- HfC–β-Ga2O3(-201) interface: r2SCAN meta-GGA interfacial energy γ -2.62 J m⁻²
- Ir2Si–N-terminated diamond(001) interface: r2SCAN meta-GGA interfacial energy γ 3.67 J m⁻²
- ScB2–3C-SiC(001) interface: r2SCAN meta-GGA interfacial energy γ 2.41 J m⁻²
- Mo5Si3–InGaAs2(001) interface: r2SCAN meta-GGA interfacial energy γ 1.36 J m⁻²
- TaNi3–6H-SiC(0001) interface: r2SCAN meta-GGA interfacial energy γ 1.37 J m⁻²
- HfSn on CdSe(0001): r2SCAN meta-GGA interfacial energy γ -0.38 J m⁻²
- LaH2–InAlP2(001) interface: r2SCAN meta-GGA interfacial energy γ -1.05 J m⁻²
- NbPt2 on SiGe(110): r2SCAN meta-GGA interfacial energy γ -0.01 J m⁻²
- MoP on ZnO(0001): r2SCAN meta-GGA interfacial energy γ 1.04 J m⁻²
- Be on InAlP2(001): r2SCAN meta-GGA interfacial energy γ 1.43 J m⁻²
- Y5Sn3 on 6H-SiC(0001): r2SCAN meta-GGA interfacial energy γ 1.77 J m⁻²
- TaSi2–Si(111) interface, with Y segregated at the interface: r2SCAN meta-GGA interfacial energy γ 1.33 J m⁻²
- RhGe–Ga2AsSb(110) interface: r2SCAN meta-GGA interfacial energy γ 0.606 J m⁻²
- AuCu3–InGaAs2(001) interface: r2SCAN meta-GGA interfacial energy γ 0.86 J m⁻²
- Ni5Ga3 on ZnSe(001): r2SCAN meta-GGA interfacial energy γ 1.16 J m⁻²
- Ir–Si(110) interface: r2SCAN meta-GGA interfacial energy γ -1.70 J m⁻²
- NiSi–Ga2AsP(001) interface: r2SCAN meta-GGA interfacial energy γ 1.43 J m⁻²
- TaPt3–6H-SiC(0001) interface: r2SCAN meta-GGA interfacial energy γ 1.28 J m⁻²
- Zr5Pb3–Si(001) interface: r2SCAN meta-GGA interfacial energy γ 0.39 J m⁻²
- ZrH–GaN(000-1) interface: r2SCAN meta-GGA interfacial energy γ -0.22 J m⁻²
- RhGe on CdTe(110): r2SCAN meta-GGA interfacial energy γ 1.02 J m⁻²
- ZrGe–Ge(110) interface: r2SCAN meta-GGA interfacial energy γ 1.16 J m⁻²
- Zr2Si–Si(001) interface, with As segregated at the interface: r2SCAN meta-GGA interfacial energy γ 0.51 J m⁻²
- Ru–AlAs(110) interface: r2SCAN meta-GGA interfacial energy γ 1.39 J m⁻²
- Rh2Ge–c-BN(001) interface: r2SCAN meta-GGA interfacial energy γ 4.28 J m⁻²
- NbRh–Ge(001) interface: r2SCAN meta-GGA interfacial energy γ 0.55 J m⁻²
- TiPt8–AlN(0001) interface: r2SCAN meta-GGA interfacial energy γ 1.79 J m⁻²
- Pd3Sn–AlAs(001) interface: r2SCAN meta-GGA interfacial energy γ 0.51 J m⁻²
- Zr–BP(110) interface: r2SCAN meta-GGA interfacial energy γ -1.54 J m⁻²
- TaNi3–GaN(0001) interface: r2SCAN meta-GGA interfacial energy γ 2.49 J m⁻²
- Rh2Si on Si(110), with segregated Sc: r2SCAN meta-GGA interfacial energy γ -0.65 J m⁻²
- YB12 on Ge(111): r2SCAN meta-GGA interfacial energy γ 1.49 J m⁻²